First-principles data

ordered Hf0.5Ti0.5N [#166] was studied in DFT-r2SCAN, where its surface energy γ of the lowest-energy face in its most stable termination at the nitrogen-rich limit equals 1.57 J/m² and its N-rich-limit work function ϕ of the energetically favoured termination of the easiest-to-form face equals 2.35 eV.